DFT results

Within r²SCAN + SOC, hole transport in Cd2 P3 Sb1 Sn2 (C2, no. 5) (remark: The undoped crystal's own electrons and holes change the coefficient by 10 μV/K or more up to 10¹⁸ per cm³ at 600 K and up to 10¹⁹ at 900 K, and the second set's often at heavier doping and lower temperature too. Those values, of which some even have their sign reversed, hang on the gap, and on giving electrons and holes the same relaxation time. r2SCAN usually makes a gap too narrow. HSE06 gives these bands a gap of 0.79 eV) is found to have a thermoelectric power at 900 K and a carrier density of 1e+18 cm⁻³ of -40 μV/K, a thermoelectric power at 900 K and a carrier density of 1e+19 cm⁻³ of 410 μV/K, a thermoelectric power at 900 K and a carrier density of 1e+20 cm⁻³ of 271 μV/K and a thermoelectric power at 900 K and a carrier density of 1e+21 cm⁻³ of 122 μV/K.